Calculated properties

MgNa2SiSe4 in I-42m was studied in DFT (r2SCAN), where its cell volume V equals 438.2 Å³ and its number of formula units Z equals 2. Within PET-OMat-S (machine-learned potential), LaNiBN in P4/nmm is found to have a unit cell volume (8 atoms) of 104.4 Å³. Within SevenNet-l3i5 (machine-learned potential), monoclinic AlGa2InSb2As2 in Cm, No. 8 is found to have a conventional cell volume of 451.3 Å³ and a number of formula units Z of 2. Within DFT (PBEsol), Cu2RhPt in P3m1 is found to have a volume of the conventional unit cell of 105.4 Å³, a number of formula units Z of 2 and a volume per atom of 13.17 Å³. monoclinic MoNbSi4 in C2/m, No. 12 was studied in DFT (PBEsol), where its unit cell volume (12 atoms) equals 166.3 Å³. Within r2SCAN+rVV10, cotunnite hafnia in Pnma, No. 62 is found to have a cell volume of 117.8 Å³, a number of formula units Z of 4 and a volume per atom of 9.817 Å³. Within r2SCAN+rVV10, La3Fe2N3P2 in I4/mmm is found to have a volume of the conventional unit cell (20 atoms) of 303.4 Å³. monoclinic GeSi13 in Cm, No. 8 was studied in DFT (PBEsol), where its unit cell volume (28 atoms) equals 566.5 Å³. Sn4TiS4Se6 in P3m1 was studied in PET-OMAD-S+D3(BJ) (machine-learned potential), where its volume of the conventional unit cell equals 328.3 Å³, its number of atoms in the cell equals 15 and its volume per atom equals 21.89 Å³. C2H7N3Se2 in P-1 was studied in HSE06+D3(BJ), where its cell volume (28 atoms) equals 289.8 Å³. Within PET-MAD-S 1.6 (machine-learned potential), hexagonal Al3Pd2Hf3 in P-62m, No. 189 is found to have a cell volume of 145.2 Å³ and a number of formula units Z of 1. Within DFT (PBEsol), Ag3Cu2 in C2/m is found to have a conventional cell volume (Z = 2) of 146.1 Å³ and a volume per atom of 14.61 Å³. Within hybrid DFT (HSE06), monoclinic CrF2 (chromium difluoride) in P2_1/c, No. 14 is found to have a unit cell volume (6 atoms) of 80.28 Å³ and a volume per atom of 13.38 Å³. orthorhombic ScYSr3As4 in Pnma, No. 62 was studied in DFT (r2SCAN), where its unit cell volume equals 1064 Å³, its number of atoms in the cell equals 36 and its volume per atom equals 29.56 Å³. wolframite-type ScNbO4 in P2/c was studied in DFT (r2SCAN), where its unit cell volume equals 139.6 Å³, its number of atoms in the cell equals 12 and its volume per atom equals 11.64 Å³. Within optB86b-vdW, magnesite (MgCO3) in R-3c is found to have a conventional cell volume (hexagonal axes) of 282.0 Å³ and a number of formula units Z of 6. Within DFT (r2SCAN), tetragonal KTaF6 (potassium hexafluorotantalate) in P4_2/mcm, No. 132 is found to have a cell volume V of 268.0 Å³ and a number of atoms in the cell of 16. rhombohedral In2PSb in R3m, No. 160 was studied in hybrid DFT (HSE06), where its unit-cell volume (hexagonal axes) equals 724.7 Å³ and its number of formula units Z equals 6. delta-tantalum mononitride was studied in DFT (PBE), where its volume of the conventional unit cell (8 atoms) equals 86.23 Å³. tetragonal Al2GaCuCa in I4mm, No. 107 was studied in hybrid DFT (HSE06), where its conventional cell volume (10 atoms) equals 187.8 Å³. trigonal AlCo4W in P-3m1, No. 164 was studied in DFT (PBEsol), where its volume of the conventional unit cell equals 138.0 Å³ and its number of formula units Z equals 2. tetragonal TiSr4Ba2O8 in I4/mmm, No. 139 was studied in LDA+U, where its cell volume equals 517.8 Å³, its number of atoms in the cell equals 30 and its volume per atom equals 17.26 Å³. rhombohedral Zn4CdSSe4 in R3m, No. 160 was studied in hybrid DFT (HSE06), where its unit cell volume (hexagonal axes) equals 707.6 Å³ and its number of formula units Z equals 3. BaAlSi in P-6m2 was studied in vdW-DF2, where its cell volume equals 89.08 Å³, its number of atoms in the cell equals 3 and its volume per atom equals 29.69 Å³.